At the DFT-r2SCAN level, Pb₃PoO₄Br₂ in Amm2 shows a cell volume V of 422.4 Å³ and a number of atoms in the cell of 20.
According to DFT-r2SCAN, SnHfPb₂O₆ in P4mm has a conventional cell volume (10 atoms) of 139.4 Å³ and a volume per atom of 13.94 Å³.